Calculated properties

rhombohedral SiTe$_2$ (No. 146) / r2SCAN+rVV10, harmonic, at constant volume / C$_v$ (r2SCAN, harmonic, T = 298 K): 69.0 J/(mol K)
amorphous Fe56B16Ta16Si12 / r2SCAN (remark: a learned potential made the glass) / lattice vibrational entropy at 300 K: 3.18 k_B per atom / zero-point vibrational energy (ZPVE): 47.2 meV atom⁻¹
ThRuIn (C2/m) / r2SCAN / energy above the convex hull: 0.0 meV atom⁻¹ / cohesion energy: 5.46 eV atom⁻¹ / DOS(E$_F$): 0.44 per eV per atom / bare electronic specific heat coefficient γ: 3.09 mJ/(mol K²) / ρ: 10.67 g/cm3 / formation energy E$_f$ calculated with spin–orbit coupling (SOC): -0.578 eV atom⁻¹
Zr2Ti4Co3C3 (C2/c) / r2SCAN / energy above the convex hull: 120 meV atom⁻¹ / cohesion energy: 6.18 eV atom⁻¹ / DOS(E$_F$): 0.51 per eV per atom / bare electronic specific heat coefficient γ: 14.3 mJ/(mol K²) / ρ: 6.20 g/cm3
monoclinic La$_8$Ru$_2$C (No. 12) / r2SCAN / energy above the convex hull: 87 meV atom⁻¹ / cohesion energy: 4.87 eV atom⁻¹ / DOS(E$_F$): 0.93 per eV per atom / bare electronic specific heat coefficient γ: 24.2 mJ/(mol K²) / ρ: 6.49 g/cm3
orthorhombic Y$_2$RhAs (No. 38) / r2SCAN / energy above the convex hull: 105 meV atom⁻¹ / cohesion energy: 5.38 eV atom⁻¹ / DOS(E$_F$): 0.12 per eV per atom / bare electronic specific heat coefficient γ: 1.16 mJ/(mol K²) / ρ: 6.74 g/cm3
Ba2ZnWO6 (Fm-3m) / r2SCAN, harmonic, at constant volume / C$_v$ (r2SCAN, harmonic, T = 298 K): 204 J/(mol K)
Ba2Zn(PO4)2 (C2/m) / r2SCAN, harmonic, at constant volume / C$_v$ (r2SCAN, harmonic, T = 298 K): 229 J/(mol K)
orthorhombic RuCoAl (No. 63), +1.6% (001) biaxial strain / PBEsol+DMFT / Sommerfeld coefficient: 51.48 mJ/(mol K²)
hexagonal SrGaSi (No. 187) / r2SCAN / energy above the convex hull: 0.0 meV atom⁻¹ / cohesion energy: 3.65 eV atom⁻¹ / DOS(E$_F$): 0.32 per eV per atom / bare electronic specific heat coefficient γ: 2.28 mJ/(mol K²) / ρ: 4.30 g/cm3
Mg2V4CN (P-3m1) / PBEsol+DMFT / Sommerfeld coefficient: 13.312 mJ/(mol K²)
cubic ZrMnCoGe (No. 216), +3% (001) biaxial strain / PBEsol+DMFT / Sommerfeld coefficient: 4.132 mJ/(mol K²)
C1 Pd1 Ru1 Sc2 (P4/mmm) / r2SCAN / energy above the convex hull: 100 meV atom⁻¹ / cohesion energy: 5.83 eV atom⁻¹ / DOS(E$_F$): 0.48 per eV per atom / bare electronic specific heat coefficient γ: 5.70 mJ/(mol K²) / ρ: 6.55 g/cm3
triclinic SrAg$_2$SnSeS$_3$ (No. 1) / r2SCAN+rVV10 / phonon contribution to the entropy (T = 50 K): 60.8 J/(mol K) / phonon contribution to the entropy (T = 100 K): 140.0 J/(mol K) / phonon contribution to the entropy (T = 200 K): 250.4 J/(mol K) / phonon contribution to the entropy (T = 298 K): 323.2 J/(mol K) / phonon contribution to the entropy (T = 600 K): 458.4 J/(mol K) / phonon contribution to the entropy (T = 1000 K): 559.2 J/(mol K)
Y3Si6N11 (P4bm) / a learned potential, harmonic, at constant volume, without any electrons' part, on a structure that the potential relaxed and DFT didn't / constant-volume heat capacity C$_V$ at 298 K (MLIP, harmonic approximation): 302 J/(mol K)
amorphous Co$_{60}$Fe$_{19}$Si$_5$B$_{16}$ / r2SCAN (remark: a learned potential made the glass) / lattice vibrational entropy at 300 K: 3.05 k_B per atom / zero-point vibrational energy (ZPVE): 47.2 meV atom⁻¹